Simulation summary

Formula & Symmetry & Functional & Result \\
\hline
TlSe-type TlInTe2 & I4/mcm & CHGNet 0.3.0 (machine-learned potential) & unit cell volume 576.1 Å³; number of atoms in the cell 16 \\
TaNbCTe2 & C2/m & r2SCAN+D3(BJ) & volume of the unit cell 399.3 Å³; number of formula units Z 4; volume per atom 19.96 Å³ \\
Mg4CdSSe4 & Imm2 & DFT (PBEsol) & unit cell volume 516.0 Å³; number of formula units Z 2 \\
Au3 Ta1 Te4 & P$\bar{4}$3m & r2SCAN meta-GGA & conventional cell volume (8 atoms) 248.6 Å³ \\
Cs3Tl2GaO6 & C2/m & rMS-RPBEl & unit cell volume 426.3 Å³; number of atoms in the cell 24 \\
Ba2 Sb2 Zn1 & Cmc2$_1$ & DFT (PBEsol) & unit cell volume (20 atoms) 700.4 Å³; volume per atom 35.02 Å³ \\
Ba1 Mg1 O2 & P3$_1$21 & r2SCAN0 & cell volume V 200.8 Å³; number of atoms in the cell 12 \\
ZrNbAlC & P-3m1 & DFT (PBEsol) & volume of the unit cell 125.0 Å³; number of formula units Z 2; volume per atom 15.62 Å³ \\
Ni1 Pt2 Zn4 & R$\bar{3}$m & r2SCAN meta-GGA & conventional cell volume (hexagonal axes, Z = 3) 307.9 Å³ \\
Sc1 Te1 Y1 & P4/nmm & DFT (PBEsol) & cell volume V (Z = 2) 144.9 Å³ \\
niobium phosphide (NbP) & Fm$\bar{3}$m & DFT (PBE) & conventional cell volume 130.3 Å³; number of atoms in the cell 8 \\
Mn1 P2 Ti1 & P$\bar{3}$m1 & PET-OMat-S (machine-learned potential) & unit cell volume (4 atoms) 58.06 Å³ \\